Simulation summary

| crystal | space group | theory | result |
|---|---|---|---|
| Fe2Pd8Ag | C2/m | r²SCAN | volume of the conventional unit cell (22 atoms) 325.4 Å³; volume per atom 14.79 Å³ |
| CMgNi3 | #221 | MS2 | volume of the conventional unit cell 54.05 Å³; number of formula units Z 1; volume per atom 10.81 Å³ |